DFT results

r2SCAN+rVV10 predicts that CuPdS6 (space group P-1) has an exfoliation energy without layer relaxation of 33.0 meV/Å², a centre-to-centre layer separation in the crystal of 5.36 Å and a shortest interlayer contact of 2.86 Å.